Simulation summary

r2SCAN+rVV10 predicts that a disordered solid solution of Pb0.933Ag0.067Se [Fm-3m] has a volume of 28 Å³ per atom.

r²SCAN gives SrP2Se6 [P1] a volume of 31 Å³ per atom.